Task: estimate the HSE result for a Hf monovacancy (V_Hf) in baddeleyite-type HfO₂ (remark: v_Hf(-4) may not be converged; shallow levels aren't counted).
Answer: most negative thermodynamically stable charge state -4 e

Task: estimate the HSE result for Cu on the Ga site adjacent to antisite Ga on the As sublattice (Cu_Ga–Ga_As) in cubic AsGa (remark: Cu_Ga–Ga_As can rearrange into a lower defect; shallow levels aren't counted).
Answer: most negative thermodynamically stable charge state -2 e

Q: What does HSE give for Ge on the Zr site adjacent to N on the O site (Ge_Zr–N_O) in monoclinic O₂Zr (space group P2₁/c) (remark: shallow levels aren't counted)?
A: The most negative thermodynamically stable charge state is -3 e.

Task: estimate the HSE result for Sr on the La site adjacent to Sr on the La site (Sr_La–Sr_La) in hexagonal La₂O₃ (remark: shallow levels aren't counted).
Answer: most negative thermodynamically stable charge state -2 e

Task: estimate the HSE result for N on Te's site next to N on Te's site in ZnTe (space group F-43m) (remark: shallow levels aren't counted).
Answer: most negative thermodynamically stable charge state -2 e

Task: estimate the HSE result for C on S's site next to O on S's site in 2H-WS2 (space group P63/mmc) (remark: shallow levels aren't counted).
Answer: most negative thermodynamically stable charge state -2 e

Task: estimate the HSE result for B on the Si site adjacent to H in an interstitial position (B_Si–Hᵢ) in sinoite (N₂OSi₂) (remark: B_Si–H_i(-2) is lower with its parts further apart; shallow levels aren't counted).
Answer: most negative thermodynamically stable charge state -2 e

Q: What does HSE give for Al on the Si site adjacent to O on the N site (Al_Si–O_N) in β-N₄Si₃ (remark: the host may rearrange around Al_Si–O_N(-2); shallow levels aren't counted)?
A: The most negative thermodynamically stable charge state is -2 e.